O7SeTe2 (Pmn21, #31) was studied in DFT-r2SCAN, where its ρ_calc equals 4.73 g/cm3, its energy relative to the most stable decomposition products equals 23 meV/atom and its E_coh per atom equals 3.58 eV per atom. Measurements on it find a density of 4.85 g/cm³ (X-ray diffraction).
AcAl2 (P6/mmm, #191) was studied in DFT-r2SCAN, where its Ac 6d partial density of states at the Fermi level per eV per Ac atom equals 0.96, its Ac 5f partial density of states at the Fermi level per eV per Ac atom equals 0.071 and its Al 3p partial density of states at the Fermi level per eV per Al atom equals 0.25.
Within r2SCAN+rVV10, LuTe3 (Cmcm, #63) is found to have a band center ε_5p − EF of occupied Te states of -2.94 eV.
Within r2SCAN + spin-orbit coupling, p-type transport in Ge2O6Sn (C2/c, #15) is found to have a Seebeck coefficient α for a doping density of 1e+18/cm³ at 300 K of 675 uV/K, a Seebeck coefficient α for a doping density of 1e+19/cm³ at 300 K of 477 uV/K, a Seebeck coefficient α for a doping density of 1e+20/cm³ at 300 K of 282 uV/K and a Seebeck coefficient α for a doping density of 1e+21/cm³ at 300 K of 114 uV/K.
A native silicon interstitial (Si_{i}) in β-K2SO4-type Ba2O4Si (at the allowed chemical potentials that minimize its formation energy) was studied in r2SCAN with HSE06 band edges, where its formation energy (charge +4, Fermi level at VBM) equals -8.85 eV, its formation energy (charge -1, Fermi level at VBM) equals 9.65 eV and its formation energy (charge -2, Fermi level at VBM) equals 14.44 eV.
Within r2SCAN+U, Ca2O6PuSc (P21/c, #14) is found to have a calculated energy gap of 1.9 eV.
La2MgNiO6 (R-3) was studied in strained cells' levels (r2SCAN, without spin-orbit coupling), where its electron deformation potential equals 1.6 eV.
Mn3Co (Immm) was studied in DFT-r2SCAN, where its average interband contribution to Im(ε) in the 800–2500 nm range equals 27.